DFT results

| crystal | space group | case | method | remark | result |
|---|---|---|---|---|---|
| orthorhombic lanthanum disulphide | - | P_S defect, site 4c at 0.39 0.25 0.14 | r²SCAN with HSE06 band edges | further charges may be stable | (+1/−1) level relative to the valence band maximum 0.29 eV; (+1/−1) level's depth below the conduction band minimum 1.02 eV |
| cubic CaTe2 | Pa-3 | N_Te defect | HSE06 | - | (+1/0) level relative to the valence band maximum 0.45 eV; (+1/0) level's depth below the conduction band minimum 2.14 eV; (0/−1) level relative to the valence band maximum 0.86 eV; (0/−1) level's depth below the conduction band minimum 1.73 eV |
| triclinic Ga7AlO12 | P-1 | Mg_Ga defect, site 2i at 0.28 0.04 0.04 | r²SCAN with HSE06 band edges | further charges may be stable | (0/−1) level relative to the valence band maximum 1.30 eV; (0/−1) level's depth below the conduction band minimum 3.08 eV |
| monoclinic ScWN3 | P2_1/m | N_i defect | r²SCAN with HSE06 band edges | further charges may be stable | (−1/−3) level relative to the valence band maximum 2.46 eV; (−1/−3) level's depth below the conduction band minimum 0.12 eV |
| amorphous La40O60 | - | B_La defect, mean over sites | r2SCAN | the same calculation in HSE06 failed its lab check; a learned potential made the glass | (+1/0) level relative to the valence band maximum 0.15 eV; (0/−1) level relative to the valence band maximum 3.23 eV |
| monoclinic Sr2(CN2)Cl2 | C2/m | Sr_i defect | HSE06 | further charges may be stable | (+2/0) level relative to the valence band maximum 3.96 eV; (+2/0) level's depth below the conduction band minimum 1.50 eV |
| cubic ZnSc2S4 | Fd-3m | H_i defect | r²SCAN with HSE06 band edges | - | (+1/0) level relative to the valence band maximum 1.55 eV; (+1/0) level's depth below the conduction band minimum 0.02 eV |
| Cu2InGaO4 | P-3m1 | F on O's site, site 2d at 1/3 2/3 0.42 | HSE06 | - | (+1/0) level relative to the valence band maximum 1.79 eV; (+1/0) level's depth below the conduction band minimum 0.07 eV |
| alpha-Al2O3 | R-3c | Ge on Al's site next to Mg on Al's site | HSE06 | some electrons of Ge_Al–Mg_Al(-3) may be the host's own; some electrons of Ge_Al–Mg_Al(-4) may be the host's own | (−3/−4) level relative to the valence band maximum 8.09 eV; (−3/−4) level's depth below the conduction band minimum 0.02 eV |
| HfZr3O8 | P1 | Zr on Hf's site | DD-RSH-CAM | - | (+2/0) level relative to the valence band maximum 1.38 eV; (+2/0) level's depth below the conduction band minimum 5.17 eV |
| rhombohedral CsMgH3 | R-3m | Sc_Mg defect, site 6c at 0 0 0.38 | HSE06 | - | (+1/0) level relative to the valence band maximum 2.79 eV; (+1/0) level's depth below the conduction band minimum 0.89 eV |
| double perovskite La2MgGeO6 | - | N_O defect | DD-RSH-CAM | - | (+3/+2) level relative to the valence band maximum 2.26 eV; (+3/+2) level's depth below the conduction band minimum 4.83 eV; (0/−1) level relative to the valence band maximum 2.92 eV; (0/−1) level's depth below the conduction band minimum 4.18 eV |
| spinel Sn3N4 | Fd-3m | interstitial Sn | r²SCAN with HSE06 band edges | further charges may be stable | (+4/+3) level relative to the valence band maximum 1.51 eV; (+4/+3) level's depth below the conduction band minimum 0.12 eV; (+3/+2) level relative to the valence band maximum 1.57 eV; (+3/+2) level's depth below the conduction band minimum 0.07 eV; (+2/+1) level relative to the valence band maximum 1.60 eV; (+2/+1) level's depth below the conduction band minimum 0.03 eV |
| rhombohedral Ba4Nb2TeO12 | R3m | Fe_Nb defect, site 3a at 0 0 0.29 | DD-RSH-CAM | - | (0/−1) level relative to the valence band maximum 0.81 eV; (0/−1) level's depth below the conduction band minimum 4.85 eV; (−1/−2) level relative to the valence band maximum 0.88 eV; (−1/−2) level's depth below the conduction band minimum 4.78 eV; (−2/−4) level relative to the valence band maximum 3.95 eV; (−2/−4) level's depth below the conduction band minimum 1.71 eV |
| trigonal CuScS2 | P3m1 | Zr_Sc defect | r²SCAN with HSE06 band edges | - | (+1/0) level relative to the valence band maximum 1.56 eV; (+1/0) level's depth below the conduction band minimum 0.33 eV; (0/−1) level relative to the valence band maximum 1.84 eV; (0/−1) level's depth below the conduction band minimum 0.05 eV |
| monoclinic RbTmP4O12 | P2_1/c | Mg_Tm defect | HSE06 | further charges may be stable; 4f levels left out | (0/−1) level relative to the valence band maximum 1.14 eV; (0/−1) level's depth below the conduction band minimum 6.44 eV |
| niocalite (Ca7NbSi4O17F) | - | Al_Si defect, site 2a at 0.03 0.43 0.45 | r²SCAN with HSE06 band edges | - | (0/−1) level relative to the valence band maximum 1.10 eV; (0/−1) level's depth below the conduction band minimum 4.49 eV |
| monoclinic MgCd2Te3 | Cc | Pm_Cd defect, site 4a at 0.0 0.25 0.5 | HSE06 | 4f levels left out | (+1/0) level relative to the valence band maximum 2.12 eV; (+1/0) level's depth below the conduction band minimum 0.02 eV |
| monoclinic gallia | - | (C_O–Ca_Ga) defect complex | r2SCAN | - | (0/−2) level relative to the valence band maximum 2.75 eV |
| Sr2GaAlSe5 | Cmc21 | Ga on Al's site | DD-RSH-CAM | - | (+1/0) level relative to the valence band maximum 0.34 eV; (+1/0) level's depth below the conduction band minimum 2.32 eV; (0/−1) level relative to the valence band maximum 2.33 eV; (0/−1) level's depth below the conduction band minimum 0.32 eV; (−1/−2) level relative to the valence band maximum 2.61 eV; (−1/−2) level's depth below the conduction band minimum 0.04 eV |
| rhombohedral calcium carbodiimide | R-3m | V_N defect | HSE06 | - | (+1/0) level relative to the valence band maximum 3.90 eV; (+1/0) level's depth below the conduction band minimum 0.92 eV; (0/−1) level relative to the valence band maximum 4.49 eV; (0/−1) level's depth below the conduction band minimum 0.33 eV |
| rock-salt PbSe | Fm-3m | Se vacancy | r²SCAN+rVV10 with HSE06 band edges | further charges may be stable | (+2/0) level relative to the valence band maximum 0.60 eV; (+2/0) level's depth below the conduction band minimum 0.12 eV |
| rhombohedral CdZn4Se5 | R3m | V_Cd defect | r²SCAN with HSE06 band edges | further charges may be stable | (−1/−2) level relative to the valence band maximum 1.11 eV; (−1/−2) level's depth below the conduction band minimum 0.79 eV |
| monoclinic aluminium niobate | - | Nb_i defect | DD-RSH-CAM | - | (+2/+1) level relative to the valence band maximum 4.90 eV; (+2/+1) level's depth below the conduction band minimum 1.74 eV; (+1/0) level relative to the valence band maximum 5.25 eV; (+1/0) level's depth below the conduction band minimum 1.39 eV; (0/−1) level relative to the valence band maximum 5.64 eV; (0/−1) level's depth below the conduction band minimum 1.00 eV |